1. Eu3NbO6 (space group P21/c, monoclinic): DFT (r2SCAN) stiffness matrix element C46 7.6 GPa
2. YPS4 (space group P21/c): r2SCAN+rVV10 bulk modulus 24 GPa